r2SCAN+rVV10 run on Fm-3m CeO2(110) on C2/m Zn2V2O7(021) finished: work per unit area to separate the interface into two free surfaces = 1.14 J/m^2, d_min (film–substrate) = 2.00 Å, interface dipole Δ = -2.88 eV
r2SCAN+rVV10 run on 4H SiC (11-20)/HfO2 (010) [Pbca] finished: work per unit area to separate the interface into two free surfaces = 4.36 J/m^2, d_min (film–substrate) = 1.66 Å, interface dipole Δ = 0.215 eV
r2SCAN+rVV10 run on P6/mmm TaB2(10-11) on Fm-3m CaF2(110) (remark: this method failed a lab check: work of separation) finished: work per unit area to separate the interface into two free surfaces = 0.70 J/m^2
r2SCAN+rVV10 run on hexagonal MoS2 (0001)/cubic ZrO2 (111) finished: work per unit area to separate the interface into two free surfaces = 0.355 J/m^2, d_min (film–substrate) = 3.11 Å, interface dipole Δ = -0.0209 eV
r2SCAN+rVV10 run on Fd-3m Ge(100) on I-42d ZnSiAs2(100), fit 3 finished: reversible work per unit area to separate the interface into two free surfaces = 1.53 J/m^2, closest approach of atoms across the junction = 2.36 Å, interface dipole Δ = 0.11 eV
r2SCAN+rVV10 run on cubic Na2Se (111)/cubic PbS (111) finished: work per unit area to separate the interface into two free surfaces = 0.57 J/m^2, d_min (film–substrate) = 2.77 Å, interface dipole Δ = -0.66 eV
r2SCAN+rVV10 run on trigonal TiTe2 (0001)/cubic BaTe (100) (remark: this method failed a lab check: work of separation) finished: work per unit area to separate the interface into two free surfaces = 0.355 J/m^2
r2SCAN+rVV10 run on Cmce KO(110) on R3m BaTiO3(11-20) finished: work per unit area to separate the interface into two free surfaces = 0.89 J/m^2, d_min (film–substrate) = 2.05 Å, interface dipole Δ = -2.14 eV
r2SCAN+rVV10 run on F-43m InP(110) on P-3m1 CaZn2As2(10-11), fit 3 finished: work per unit area to separate the interface into two free surfaces = 0.555 J/m^2, d_min (film–substrate) = 2.35 Å, interface dipole Δ = 0.733 eV
r2SCAN+rVV10 run on orthorhombic PtGe2 (010)/cubic NiO (100) (remark: this method failed a lab check: work of separation) finished: work per unit area to separate the interface into two free surfaces = 1.37 J/m^2
r2SCAN+rVV10 run on orthorhombic LaLuO3 (001)/orthorhombic PbZrO3 (100) finished: work per unit area to separate the interface into two free surfaces = 0.97 J/m^2, d_min (film–substrate) = 2.12 Å, interface dipole Δ = -0.93 eV
r2SCAN+rVV10 run on orthorhombic Li2PdO2 (001)/monoclinic Ba2ZnO3 (001) finished: work per unit area to separate the interface into two free surfaces = 0.848 J/m^2, d_min (film–substrate) = 1.87 Å, interface dipole Δ = 0.433 eV
r2SCAN+rVV10 run on tetragonal Mo5Ge3 (101)/monoclinic Ta2O5 (100) (remark: this method failed a lab check: work of separation) finished: work per unit area to separate the interface into two free surfaces = 1.60 J/m^2
r2SCAN+rVV10 run on I-42d CuGaTe2(110) on I-42d ZnSnAs2(110) finished: reversible work per unit area to separate the interface into two free surfaces = 1.29 J/m^2, closest approach of atoms across the junction = 2.33 Å, interface dipole Δ = -0.10 eV
r2SCAN+rVV10 run on cubic CsBr (110)/tetragonal Ba2CaWO6 (112) finished: work per unit area to separate the interface into two free surfaces = 0.693 J/m^2, d_min (film–substrate) = 3.11 Å, interface dipole Δ = -0.891 eV
r2SCAN+rVV10 run on hexagonal LaCu2 (0001)/cubic Co (111) finished: work per unit area to separate the interface into two free surfaces = 3.42 J/m^2, d_min (film–substrate) = 2.46 Å, work function of LaCu2 minus that of Co = -0.873 eV
r2SCAN+rVV10 run on rhombohedral NiBr2 (0001)/tetragonal Cu2CdSiTe4 (001) finished: work per unit area to separate the interface into two free surfaces = 0.233 J/m^2, d_min (film–substrate) = 3.31 Å, interface dipole Δ = 0.216 eV
r2SCAN+rVV10 run on cubic LaRh2 (111)/rhombohedral MgAl2Se4 (0001) (remark: this method failed a lab check: work of separation) finished: work per unit area to separate the interface into two free surfaces = 0.86 J/m^2
r2SCAN+rVV10 run on hexagonal Pt2B (0001)/orthorhombic TiSi (110) finished: work per unit area to separate the interface into two free surfaces = 3.58 J/m^2, d_min (film–substrate) = 2.41 Å, work function of Pt2B minus that of TiSi = 1.27 eV
r2SCAN+rVV10 run on tetragonal Ca4As2O (001)/triclinic Fe3Al2Si3 (001) finished: work per unit area to separate the interface into two free surfaces = 1.59 J/m^2, d_min (film–substrate) = 2.48 Å, interface dipole Δ = -1.01 eV
r2SCAN+rVV10 run on hexagonal Cd (10-10)/orthorhombic PdSe2 (001) (remark: this method failed a lab check: work of separation) finished: work per unit area to separate the interface into two free surfaces = 0.740 J/m^2
r2SCAN+rVV10 run on monoclinic AlGa3N4 (010) [wurtzite (11-20)]/cubic ZnSe (110) finished: work per unit area to separate the interface into two free surfaces = 0.76 J/m^2, d_min (film–substrate) = 2.01 Å, interface dipole Δ = -0.08 eV
r2SCAN+rVV10 run on tetragonal Ga2AsP (112) [zincblende (110)]/tetragonal AlInP2 (100) [zincblende (110)], fit 4 finished: reversible work per unit area to separate the interface into two free surfaces = 2.02 J/m^2, closest approach of atoms across the junction = 2.36 Å, interface dipole Δ = 0.00 eV
r2SCAN+rVV10 run on TaN (10-10) [P-6m2]/cubic ScNiSb (110) (remark: this method failed a lab check: work of separation) finished: work per unit area to separate the interface into two free surfaces = 1.76 J/m^2